Computed values

With r2SCAN meta-GGA, we obtain for B2 Ni4 Ta1 (space group Cmmm) an energy above the convex hull of 69 meV per atom, a cohesion energy of 5.95 eV atom⁻¹, a density of states at the Fermi level of 0.71 per eV per atom, an unrenormalised electronic heat capacity coefficient of 11.69 mJ/(mol K²), a density of 10.58 g/cm3 and a formation energy per atom including spin-orbit coupling of -0.388 eV atom⁻¹.
With GGA-PBEsol, we obtain for BaSr (space group Pm-3m) a linear CTE α_avg (300 K) of 21.78 ×10⁻⁶ K⁻¹, a Grüneisen γ(300 K) of 0.899, a C_p(300 K) of 52.40 J/(mol K) and an entropy at 298.15 K of 117.68 J/(mol K).